{"formula": "Ge3NbO8", "sg": "Cmmm, orthorhombic", "xc": "WC", "unit cell volume (Z = 2) [Å³]": 234.0}
{"formula": "La4Ni4Ge2AsP", "sg": "Imm2", "xc": "PBEsol", "conventional cell volume [Å³]": 476.9, "number of formula units Z": 2}
{"formula": "Zn6NbZr", "sg": "P4/mmm, tetragonal", "xc": "HSE06", "unit-cell volume [Å³]": 127.7, "number of formula units Z": 1}
{"formula": "CuMo2Al3", "sg": "P4/mmm, tetragonal", "xc": "HSE06", "unit cell volume [Å³]": 89.29, "number of atoms in the cell": 6, "volume per atom [Å³]": 14.88}